Q: What does r2SCAN give for Ho3NbO7 (P-1, no. 2)?
A: The electron density-of-states effective mass is 3.9 mₑ, the effective density of states at the conduction band edge at room temperature is 2e+20 per cm³ and the CB1–CB2 separation is 0.08 eV.

Task: estimate the r²SCAN+rVV10 result for SrSn2O3 (Pcca).
Answer: conduction-band effective mass 0.98 mₑ